Calculated properties

According to r2SCAN meta-GGA, orthorhombic SnPdCu2 (Pmmn) has a spectral reflectance R(λ) at 450 nm of 44 %, a spectral reflectance R(λ) at 550 nm of 42 %, a spectral reflectance R(λ) at 633 nm of 70 % and a spectral reflectance R(λ) at 650 nm of 74 %. At the r2SCAN meta-GGA level, Sc2TiNiCu2Al3 (Amm2) shows an unscreened Drude ħω_p of 2.81 eV, a minimum Drude plasma frequency over polarization directions of 1.31 eV, a lowest plasmon energy of 15.07 eV, a −ε′/ε″ (633 nm) of 0.16, an opaque-surface solar absorptance α_sol of 42 % and a daylight transmission at 10 nm thickness of 24 %. At the r2SCAN meta-GGA level, tetragonal Zn2MnSrBaAs2O2 (I4mm) (+0.5% biaxial strain in the (001) plane) shows an ε_⊥ (normal to the (001) plane) of -0.440 %. According to r2SCAN+rVV10, monoclinic NdIBr2 (C2/m) (remark: 4f levels left out) has an energy above the hull (EAH) of 72 meV atom⁻¹, a calculated density of 4.42 g/cm³ and a ΔE_f with SOC of -1.921 eV atom⁻¹. According to r2SCAN meta-GGA, Ca3Rh3Ge8 (C2/m) has a spectral reflectance R(λ) at 450 nm of 50 %, a spectral reflectance R(λ) at 550 nm of 55 %, a spectral reflectance R(λ) at 633 nm of 57 % and a spectral reflectance R(λ) at 650 nm of 57 %. According to r2SCAN+U, rhombohedral OsFeBa2O6 (R-3m) has a Ba 5p PDOS per atom integrated over occupied states of 5.9, a Ba 5p-band center vs. VBM (occupied states) of -11.97 eV, a Fe 3d PDOS per atom integrated over occupied states of 5.7, a Fe 3d-band center vs. VBM (occupied states) of -6.47 eV, an Os 5d PDOS per atom integrated over occupied states of 5.2 and an Os 5d-band center vs. VBM (occupied states) of -4.72 eV. At the r2SCAN meta-GGA level, BeCd2Zn3Te6 (P3m1) shows a computed VBM–CBM gap of 1.40 eV. At the PBE0 level, a vacancy on the indium sublattice next to substitutional magnesium on the zinc site (VIn–MgZn) in monoclinic IGZO (P2/m) (an ordered alloy) (remark: Mg_Zn–v_In(-2) can rearrange into a lower defect; Mg_Zn–v_In(-3) can rearrange into a lower defect; Mg_Zn–v_In can rearrange into a lower defect) shows a (2-/3-) defect level above the top of the valence band of 1.91 eV. According to N12-SX, hexagonal tantalum phosphide (P-6m2) has an average volume per atom of 15.7 Å³ per atom. According to HSE06 hybrid DFT, triclinic ordered GeSe0.75S0.25 (P-1) has a computed band gap energy E_g of the free-standing monolayer of 2.02 eV. According to r2SCAN meta-GGA, substitutional silicon on the yttrium site next to substitutional aluminum on the yttrium site (SiY–AlY) in bixbyite yttria (remark: the host may rearrange around Al_Y–Si_Y(+3)) has a (3+/2+) defect level above the top of the valence band of -0.10 eV. According to r2SCAN+rVV10 with HSE06 band edges, cubic GaAs(100)/cubic BaSnO3(100), coincidence cell 2 has a valence band step from the substrate to the film of 1.74 eV and a conduction band step from the substrate to the film of 0.457 eV. At the r2SCAN+rVV10 level, monoclinic ordered ZnSnSb1.5P0.5 (C2) (at 600 K) shows a percentage ratio of third-order to harmonic forces under classical thermal sampling of 26, a percent of heat-carrying phonon scattering due to four-phonon processes of 21 and a percentage of lattice thermal conductivity from wave-like tunnelling of 2. According to r2SCAN+rVV10, a neutral vacancy on the carbon sublattice (VC) in tetragonal CuBa4NaC2O10 (I-42m) (36-atom cell) (remark: doubtful) has a computed largest eigenvalue gap in the neighborhood of the Fermi level of 1.186 eV. At the r2SCAN+U shifted to the HSE06 gap level, YNi(SO4)(OH)3 (Pnma) shows a refractive index for 589 nm light polarised parallel to the a-axis of 1.72, a n_b(589 nm) of 1.70 and an index of refraction for c-polarized light (589 nm) of 1.71. At the r2SCAN+rVV10 level, hexagonal HoLaH2I4 (P-6m2) (remark: 4f levels left out) shows an energy above the hull (EAH) of 17 meV atom⁻¹, a calculated density of 6.04 g/cm³ and a ΔE_f with SOC of -1.418 eV atom⁻¹.